First-principles data

We ran r2SCAN on In₃AgLa₂ (No. 25) and found that its ⟨V_Bader⟩(La) is 25.1 Å^3, its ⟨V_Bader⟩(Ag) is 26.7 Å^3 and its ⟨V_Bader⟩(In) is 29.6 Å^3. We ran r2SCAN with HSE06 band edges on the point defect V_Ge in Na₈GeAs₄ (No. 227) (at the allowed chemical potentials that minimize its formation energy) (remark: further charges may be stable) and found that its ΔE_f(q = +2) with the Fermi energy at the VBM is 0.29 eV and its ΔE_f(q = +1) with the Fermi energy at the VBM is 0.68 eV. When C20H28Na2O26Zn (C2/m) is calculated with r2SCAN+rVV10 shifted to the HSE06 gap, the threshold energy for direct absorption of 1 per micrometer is 3.88 eV, the computed absorption onset relative to the band gap is 0.32 eV, the threshold energy for direct absorption of 10 per micrometer is 4.04 eV, the α at 589 nm (direct transitions only) is 0.00 per μm and the ideal solar conversion efficiency of a 0.5 micron thick PV cell without phonon-assisted absorption is 0.2 %. When TlBe2F5 (C2/c) is calculated with r2SCAN, the EFG tensor eigenvalue V_zz for Tl is 9.35 ×10²¹ V/m², the electric field gradient asymmetry η at the thallium nucleus is 0.15, the EFG tensor eigenvalue V_zz for Be is -0.33 ×10²¹ V/m², the electric field gradient asymmetry η at the beryllium nucleus is 0.03, the Be quadrupolar coupling magnitude is 0.416 MHz and the max. NQR freq. (Be) is 0.208 MHz. When RuTi₃S₆ (No. 148) is calculated with r2SCAN, the incompressibility is 95 GPa. When ZnNb₃ (No. 221) is calculated with r2SCAN, the interband imaginary permittivity ε″ at 0.5 eV is 36, the interband imaginary permittivity ε″ at 0.75 eV is 35, the interband imaginary permittivity ε″ at 1 eV is 30, the interband imaginary permittivity ε″ at 1.25 eV is 27, the interband imaginary permittivity ε″ at 1.5 eV is 25 and the interband imaginary permittivity ε″ at 2 eV is 27. We ran r2SCAN on GaPt₄Si (No. 123) and found that its average imaginary part of the interband relative permittivity (800–2500 nm) is 29. When the point defect Pb_Bi in Bi₃YO₆ (No. 148) is calculated with r2SCAN, against HSE06's band edges, the E_C − E_D is 2.46 eV, the ionisation energy of the defect's deepest level with respect to the closer band edge is 1.04 eV and the depth of the impurity acceptor level above the top of the valence band is 1.04 eV. We ran r2SCAN on YCr6P4 (P-6m2) and found that its density of electronic states at ε_F is 0.32 per eV per atom. We ran r2SCAN on CaTl3 (Pm-3m) and found that its formation enthalpy is -0.28 eV/atom. We ran r2SCAN with HSE06 band edges on La on Sr's site in SrSi7N10 (Pc) (in the growth that favours it most) (remark: further charges may be stable) and found that its ΔE_f(q = +1) with the Fermi energy at the VBM is -2.18 eV. We ran HSE06 on AlNiY₂O₆ (No. 14) and found that its computed smallest direct gap is 2.34 eV. When NiAs-type TiAs is calculated with r2SCAN, the n(Ti 3d) per atom summed over filled states is 2.9, the occupied Ti 3d band centre relative to E_F is -2.44 eV, the n(As 4s) per atom summed over filled states is 1.6, the occupied As 4s band centre relative to E_F is -11.57 eV, the n(As 4p) per atom summed over filled states is 3.9 and the occupied As 4p band centre relative to E_F is -3.63 eV. We ran r2SCAN+SOC on Al₂Ni₉Mg (No. 123) and found that its magnetocrystalline anisotropy constant is 0.019 MJ/m³, its magnetocrystalline anisotropy energy is 0.0017 meV per magnetic atom and its μ₀M_spin is 0.27 T. We ran r2SCAN+rVV10 on TiPtSn(110) (F4̄3m) on a SrBi₂O₄(100) (C2/m) substrate, coincidence cell 2 and found that its work per unit area to separate the interface into two free surfaces is 1.36 J m-2, its minimum distance across the interface d_min is 1.77 Å and its interface dipole is 2.08 eV. We ran r2SCAN on Y₆NS₅ (No. 12) and found that its interband imaginary permittivity ε″ at 0.5 eV is 58, its interband imaginary permittivity ε″ at 0.75 eV is 38, its interband imaginary permittivity ε″ at 1 eV is 24, its interband imaginary permittivity ε″ at 1.25 eV is 12, its interband imaginary permittivity ε″ at 1.5 eV is 6.2 and its interband imaginary permittivity ε″ at 2 eV is 2.9. We ran r2SCAN+rVV10 on In₂FeSe₃S (No. 166) and found that its formation enthalpy is -0.59 eV/atom. When FeSiF6 (P-1) is calculated with r2SCAN+U, the stiffness coefficient c24 is 23.5 GPa, the stiffness coefficient c25 is -8.5 GPa, the stiffness coefficient c26 is -7.2 GPa, the stiffness coefficient c34 is -2.4 GPa, the stiffness coefficient c35 is -1.3 GPa and the stiffness coefficient c36 is 2.0 GPa. We ran HSE06 on Al₂In₂NAs₃ (No. 156) (lattice parameters set to In₂Al₂NP₃ values) and found that its lowest Γ-point phonon frequency excluding acoustic modes (imaginary reported as negative) is 34.83 cm⁻¹. When SnPb₃Sr₂Se₆ (No. 12) is calculated with r2SCAN+rVV10, the average net Bader charge per Sr atom is 1.49 e, the average net Bader charge per Pb atom is 0.96 e, the average net Bader charge per Sn atom is 0.94 e and the average net Bader charge per Se atom is -1.13 e. When RhFeAs₆ (No. 12) is calculated with HSE06, the computed bandgap is 0.00 eV. When an isolated sheet of ordered Hf₀.₈Zr₀.₂S₂ (No. 12) (2-layer) is calculated with rev-vdW-DF2, the surface electron affinity χ is 5.42 eV. When CoPS (No. 31) is calculated with r2SCAN, the E_hull is 0.0 meV per atom, the cohesion energy is 4.30 eV/atom and the volumetric mass density is 5.02 g/cm^3. When CoPS (pyrite-type derivative) is measured, the density is 5.08 g/cm³ (298 K, tetragonal, X-ray density). We ran r2SCAN+SOC on hole transport in defect chalcopyrite Ga₂HgTe₄ (No. 82) (remark: The undoped crystal's own electrons and holes change the coefficient by 10 μV/K or more up to 10¹⁸ per cm³ at 900 K, and the second set's often at heavier doping and lower temperature too. Those values hang on the gap, and on giving electrons and holes the same relaxation time. r2SCAN usually makes a gap too narrow. HSE06 gives these bands a gap of 1.25 eV) and found that its maximum PF/τ at 300 K with a Seebeck coefficient of at least 100 μV/K in magnitude is 4.6 ×10¹⁰ W/(m K² s) and its maximum PF/τ at 600 K with a Seebeck coefficient of at least 100 μV/K in magnitude is 19 ×10¹⁰ W/(m K² s).